First-principles data

| Crystal | Space group | System | Functional | Remark | Result |
|---|---|---|---|---|---|
| TlInO3 | R-3 | - | DFT (r2SCAN) | - | number of 5p electrons per indium atom in filled states 0.7; centre of gravity of the occupied In 5p states with respect to the top of the valence band -2.60 eV; number of 2p electrons per oxygen atom in filled states 4.9; centre of gravity of the occupied O 2p states with respect to the top of the valence band -1.76 eV |
| K3Gd3P4S16 | C2/c | - | r2SCAN+rVV10 | - | hole effective mass along [100] 3.2 m_e; hole effective mass along the b axis 9.2 m_e; c-axis hole mass mh,c 12 m_e |
| Zn2Sn2As3P | C2 | C_{P} center | hybrid DFT (HSE06) | - | acceptor level (−1/0) above Ev 0.02 eV; acceptor level (−1/0) below Ec 0.95 eV |
| Bi2In4S9 | P21/m | - | r2SCAN+rVV10 and r2SCAN | - | Fröhlich polaron constant α of conduction electrons 1.27; polaron binding energy E_pol (electron) 32 meV; e⁻ polaron eff. mass 0.43 m_e; Fröhlich α (holes) 2.69; Eb (hole polaron) 71 meV; m_pol (holes) 2.8 m_e |
| YNiZn3 | P21/m | - | DFT (r2SCAN) | - | wavenumber of the lowest-lying optical phonon at the Brillouin zone centre (negative if imaginary) 59.76 cm^-1 |
| high-temperature La2WO6 | - | - | DFT (r2SCAN) | signs depend on the cell's orientation | ionic part of the EO coefficient r13 -0.92 pm/V; ionic part of the EO coefficient r33 -0.69 pm/V; ionic part of the EO coefficient r51 0.02 pm/V; ionic part of the EO coefficient r23 0.27 pm/V; ionic part of the EO coefficient r42 0.24 pm/V |
| HfTi5N6 | C2/m | - | DFT (r2SCAN) | - | number of 5d electrons per hafnium atom in filled states 2.3; occupied Hf 5d band center relative to the Fermi level -5.19 eV; number of 3d electrons per titanium atom in filled states 2.5; occupied Ti 3d band center relative to the Fermi level -3.93 eV; number of 2p electrons per nitrogen atom in filled states 4.2; occupied N 2p band center relative to the Fermi level -5.55 eV |
| TlPb3Cu2GaSiO8 | P-1 | temperature: 300 | hybrid DFT (HSE06) | - | κL along the highest-κL direction (BTE, HSE06, 300 K) 0.73 W/m·K; Tr(κL)/3 of the isotope-pure crystal at 300 K from the phonon Boltzmann equation with HSE06 0.58 W/m·K; HSE06-BTE ratio of four-phonon to total scattering for heat-conducting modes at T = 300 K 23.2 %; mean free path above which phonons carry half of the heat at 300 K (Boltzmann transport, HSE06) 11.2 nm; a-axis lattice thermal conductivity at 300 K (BTE, HSE06) 0.62 W/m·K; HSE06-BTE κl ∥ b at 300 K 0.66 W/m·K |
| BaInSb | P3m1 | - | PET-MAD-S 1.6 (machine-learned potential) | - | volume per atom 36.3 Å³ per atom |
| Al(TeO3)F | P21/c | - | DFT (r2SCAN) | - | average electron effective mass 2.00 m_e |
| GaAlSi2As2 | P3m1 | (11-20) surface plane | r2SCAN+rVV10 | - | valence band maximum below the vacuum level 4.97 eV |
| Sc3Mg4Al | Immm | - | DFT (r2SCAN) | - | superconducting Tc (mu* = 0.10) 0.00 K; superconducting Tc (mu* = 0.16) 0.00 K |
| Y2ZrO5 | Cmcm | temperature: 300 | hybrid DFT (HSE06) | - | κL along the highest-κL direction (BTE, HSE06, 300 K) 14.18 W/m·K; Tr(κL)/3 of the isotope-pure crystal at 300 K from the phonon Boltzmann equation with HSE06 11.86 W/m·K; HSE06-BTE ratio of four-phonon to total scattering for heat-conducting modes at T = 300 K 5.2 %; mean free path above which phonons carry half of the heat at 300 K (Boltzmann transport, HSE06) 61.4 nm; a-axis lattice thermal conductivity at 300 K (BTE, HSE06) 12.09 W/m·K; HSE06-BTE κl ∥ b at 300 K 9.20 W/m·K |
| IrAsSe | Pca21 | hole carriers | HSE06+SOC | - | Seebeck coefficient α for a doping density of 1e+18/cm³ at 300 K 586 uV/K; Seebeck coefficient α for a doping density of 1e+19/cm³ at 300 K 391 uV/K; Seebeck coefficient α for a doping density of 1e+20/cm³ at 300 K 212 uV/K; Seebeck coefficient α for a doping density of 1e+21/cm³ at 300 K 68 uV/K |
| P2N6H10S | P21/c | Si_{N} center, Wyck. 4e, frac. coords [0.01, 0.56, 0.24] | r2SCAN+rVV10 with HSE06 band edges | - | transition level (−1/+1) above Ev 2.80 eV; transition level (−1/+1) below Ec 2.85 eV |
| RbSrRhF6 | F-43m | - | DFT (r2SCAN) | - | calculated Eg^dir 2.709 eV |
| CaAuGaAl2 | I4mm | - | DFT (r2SCAN) | - | shear modulus of elasticity 43.5 GPa; modulus of elasticity 111 GPa; Poisson's ratio ν 0.27; density 6.09 g/cc; bulk modulus −V(∂P/∂V) 80.8 GPa; universal anisotropy 0.19 |
| Na4Cr3UO14 | P-1 | - | r2SCAN+rVV10 | - | net spin moment 0.00 μ_B/atom |
| Fe3Ga | Pm-3n | - | DFT (r2SCAN) | - | Fermi-level DOS projected onto Fe 3d orbitals (per eV per Fe atom) 0.54; Fermi-level DOS projected onto Ga 4s orbitals (per eV per Ga atom) 0.073; Fermi-level DOS projected onto Ga 4p orbitals (per eV per Ga atom) 0.26 |
| rhombohedral Zr3O(0001)/wurtzite-derived Mg2PN3(100) interface | - | - | r2SCAN+rVV10 with HSE06 band edges | this method failed a lab check: a barrier's change between two metals on one substrate | φBn 2.44 eV; φBp 2.71 eV |
| NaPbF3 | Pnma | - | DFT (r2SCAN) | - | bulk modulus 50 GPa |
| YSi on GaSb(110) | - | - | DFT (r2SCAN) | - | interface energy 0.00 J m-2 |
| RbCaAs | P4/nmm | hole carriers | HSE06+SOC | - | Seebeck coefficient α for a doping density of 1e+18/cm³ at 600 K 822 uV/K; Seebeck coefficient α for a doping density of 1e+19/cm³ at 600 K 624 uV/K; Seebeck coefficient α for a doping density of 1e+20/cm³ at 600 K 425 uV/K; Seebeck coefficient α for a doping density of 1e+21/cm³ at 600 K 226 uV/K |
| GaAl4Sb5 | Cmc21 | - | r2SCAN+rVV10 | - | net spin moment 0.00 μ_B/atom |